Simulation summary

Crystal & Space group & Theory & DOS at the Fermi level [per eV per atom] \\
\hline
LaYInAl & P4mm & r2SCAN & 0.53 \\
Pd5GaTe & P4/mmm & r2SCAN & 0.47 \\
RbGdCuSe$_3$ & Cmcm & r²SCAN+rVV10 & 0.57 \\
SrAgIn & Imm2 & r2SCAN & 0.50 \\
CaMg$_4$ & I4/m & r2SCAN & 0.43 \\
PtCuAg & I4mm & r2SCAN & 0.35 \\
Ag$_2$Ga$_3$ & Fdd2 & r2SCAN & 0.30 \\
SrCuGa2Si & Imm2 & r2SCAN & 0.22 \\
La3CuGa10 & Pmmm & r2SCAN & 0.31 \\
Sr$_3$Cu$_2$Ga$_7$ & R$\bar{3}$m & r2SCAN & 0.37 \\
Ta$_3$VSe$_8$ & R$\bar{3}$m & r²SCAN+rVV10 & 0.35 \\
Mg$_2$Pd$_3$Al$_2$ & R$\bar{3}$m & r2SCAN & 0.27 \\
Zr$_6$SnN & R$\bar{3}$ & r2SCAN & 0.51 \\
La$_2$Ni$_2$Ga & C2/c & r2SCAN & 0.68 \\
CaAu$_4$In$_5$ & C2/m & r2SCAN & 0.36 \\
WAl & Fd-3m & r2SCAN & 0.18 \\